crystal, symmetry, theory, result
orthorhombic NaInH4, No. 63, G0W0@r2SCAN (with r2SCAN's spin-orbit coupling added), calculated lowest direct G₀W₀ quasiparticle gap including SOC 7.02 eV; calculated minimum direct gap minus fundamental gap from G0W0 with spin-orbit coupling 0.31 eV
orthorhombic TiTaO4, No. 65, r2SCAN+rVV10, calculated electronic band gap 0.00 eV